formula  symmetry  system  theory  result
Ag2NiAlF7  Imma  -  r²SCAN+U  ΔE_hull 1 meV/atom; density 5.26 g/cc
C8H8CaO8  P-1  electrons  r²SCAN + SOC  Seebeck coefficient S at room temperature and doping concentration 1e+18 cm⁻³ -576 μV K⁻¹; Seebeck coefficient S at room temperature and doping concentration 1e+19 cm⁻³ -379 μV K⁻¹; Seebeck coefficient S at room temperature and doping concentration 1e+20 cm⁻³ -192 μV K⁻¹; Seebeck coefficient S at room temperature and doping concentration 1e+21 cm⁻³ -60 μV K⁻¹
MgCd₂ZnO₄  R3m  -  mBJ  electron effective mass m* 0.38 m0
Ba₂CaTe₃  P3̄m1  -  GGA-PBEsol  volume 38.1 Å^3/atom
Bi₃SbO₇  P1̄  F(O), 2i site, fractional coordinates 0.47, 0.38, 0.18, growth regime where this defect forms most readily  r²SCAN with HSE06 band edges  charge-state +1 formation energy (EF at the VB maximum) -1.81 eV; charge-state 0 formation energy (EF at the VB maximum) 1.69 eV; charge-state -1 formation energy (EF at the VB maximum) 4.03 eV
Pd3Si  Pm-3m  -  r²SCAN  bulk elastic modulus 195 GPa
V₅Fe₄Co  P4/mmm  -  r²SCAN  resistivity × MFP, worst axis 18.7 ×10⁻¹⁶ Ω m²; spin polarization P of the electric current 44 %
P63/mmc BaNiO3(10-10) on P63/mmc WS2(0001)  -  -  r²SCAN+rVV10 with HSE06 band edges  hole barrier from the film into the substrate -0.20 eV; electron barrier from the substrate into the film 1.50 eV